Calculated properties

Crystal, Space group, Case, Theory, Isomer shift against α-iron (Fe) [mm/s], Quadrupole splitting (Fe) [mm/s], Field gradient Vzz (Fe) [×10²¹ V/m²], Field gradient's asymmetry (Fe)
C24H40FeN2O4, P-1, 57Fe Mössbauer spectrum, r2SCAN+rVV10, 0.39, 1.88, 11.2, 0.24